DFT results

HfRh5Si (P4/mmm) / r2SCAN / formation energy: -0.70 eV/atom
TaRuC (P$\bar{6}$2m, #189) / WC (remark: doubtful: it includes the strain energy of another functional's geometry) / formation energy: 0.02 eV/atom
Ni14Mn3Fe6Si7O40 (Cm) / r2SCAN / formation energy: -1.89 eV/atom
K$_{2}$NaCuCl$_{5}$ (Cmc2$_{1}$, #36) / r2SCAN+U+rVV10 / formation energy: -1.69 eV/atom
Mn$_{3}$FeSi$_{4}$ (R3, #146) / r2SCAN / formation energy: -0.32 eV/atom
TiNi3Ge2 (P63/mmc) / PBEsol / formation energy: -0.51 eV/atom
Pt$_{2}$PdNi$_{6}$ (P4$_{2}$/mnm, #136) / r2SCAN / formation energy: -0.06 eV/atom
Li$_{6}$MnV$_{2}$O$_{6}$ (P$\bar{3}$m1, #164) / r2SCAN+U / formation energy: -2.04 eV/atom
AuSbO$_{2}$ (R$\bar{3}$m, #166) / HSE06 / formation energy: 0.30 eV/atom
MnCoGa2 (I4/mmm) / r2SCAN / formation energy: -0.18 eV/atom
RbNaLi$_{2}$S$_{2}$ (P4mm, #99) / PBEsol / formation energy: -1.21 eV/atom
Sn$_{3}$Pb (I$\bar{4}$2d, #122) / r2SCAN / formation energy: 0.12 eV/atom
Zr$_{3}$Rh$_{2}$PdZnAl$_{2}$ (Amm2, #38) / r2SCAN / formation energy: -0.82 eV/atom
Ti2MnRh2CoAl2 (P-4m2) / r2SCAN (remark: doubtful: it includes the strain energy of another functional's geometry) / formation energy: -0.75 eV/atom
Ni2AgAl3 (Cmmm) / r2SCAN / formation energy: -0.40 eV/atom
Ba2CaTeO6 (Fm-3m) / r2SCAN / formation energy: -2.63 eV/atom
Ti$_{4}$AuSnC$_{2}$ (P$\bar{6}$m2, #187) / r2SCAN / formation energy: -0.77 eV/atom
WOI$_{2}$ (R$\bar{3}$, #148) / r2SCAN+rVV10 / formation energy: -0.81 eV/atom
InSnF$_{4}$ (P$\bar{1}$, #2) / r2SCAN / formation energy: -2.33 eV/atom
Ce$_{2}$RhSi$_{3}$ (P6/mmm, #191) / r2SCAN / formation energy: -0.96 eV/atom
K$_{3}$ScTa$_{2}$O$_{8}$ (P$\bar{3}$m1, #164) / r2SCAN / formation energy: -2.88 eV/atom
wurtzite gallium arsenide / r2SCAN / formation energy: -0.44 eV/atom; vs experiment: GaAs (F-43m): formation enthalpy -71 kJ/mol (298 K)
SmS2 (P21/c) / PET-OMat-S (machine-learned potential) / formation energy: -1.75 eV/atom
MgPd$_{8}$Au$_{2}$ (C2/m, #12) / r2SCAN / formation energy: -0.22 eV/atom
Cd$_{2}$Hg$_{3}$S$_{3}$Se$_{2}$ (Imm2, #44) / HSE06 / formation energy: -0.47 eV/atom
Cs$_{3}$La$_{2}$CeTe$_{6}$ (C2/m, #12) / r2SCAN+rVV10 / formation energy: -1.73 eV/atom
HfZr$_{2}$SiO$_{8}$ (I$\bar{4}$2m, #121) / PBEsol / formation energy: -3.34 eV/atom
C$_{7}$H$_{6}$Cl$_{2}$O$_{3}$S (P$\bar{1}$, #2) / r2SCAN+rVV10 / formation energy: -0.34 eV/atom
Zr3FeIr2Ga2Al (Cm) / r2SCAN / formation energy: -0.76 eV/atom
Rb2PbSb2 (Ibam) / vdW-DF-C09 / formation energy: -0.30 eV/atom
C40 vanadium disilicide / LAK / formation energy: -0.36 eV/atom; vs experiment: formation enthalpy -122.2 kJ/mol (hexagonal, 298 K)
fcc thorium / r2SCAN / formation energy: 0.00 eV/atom